r2SCAN gives NaCd2GaS4 (space group I-42m) a hull distance of 10 meV atom⁻¹, a cohesive energy (E_coh) of 3.20 eV per atom and a theoretical density of 3.82 g/cm^3.
r2SCAN gives CsEuW2O8 (space group C2/c) an E_f of -2.60 eV per atom.
r2SCAN+U gives Ba3Cr2ZrO9 (space group #5) an average chromium spin moment with its induced spin polarisation included of 2 Bohr magnetons.
r2SCAN+rVV10 predicts that C16H20Cu2MgN2O22 (space group #2) has a K/G of 2.29, a longitudinal wave velocity of 4.43 km/s, a transverse acoustic velocity of 2.33 km/s, a v_m of 2.61 km/s, a characteristic Debye temperature Θ of 373 K and a minimal lattice thermal conductivity (k_min) of 1.2 W m⁻¹ K⁻¹.
r2SCAN+rVV10 shifted to the HSE06 gap gives C14H8CdN4O4 (space group P21/c) a photon energy hν at the 1 per micron onset of direct absorption of 4.55 eV, a calculated absorption onset relative to the band gap of 0.15 eV, a photon energy hν at the 10 per micron onset of direct absorption of 4.64 eV, a direct optical absorption coefficient α at λ = 589 nm of 0.00 per μm and an ideal solar cell efficiency η (thickness L = 0.5 μm, direct absorption) of 0.0 %.
r2SCAN gives Ce2HfVN5 (space group #36) an average Bader volume of Ce of 16.3 Å3, an average Bader volume of Hf of 10.6 Å3, an average Bader volume of V of 7.9 Å3 and an average Bader volume of N of 12.9 Å3.
r2SCAN gives Mn6Fe (space group #12) a mean atomic volume of 13.7 Å³ per atom.
r2SCAN+rVV10 predicts that Ba3SrPd (space group #31) has a relative change in magnetic moment per unit volumetric strain, (dM/M)/(dV/V) of -0.16 and a bulk modulus of elasticity of 13.2 GPa.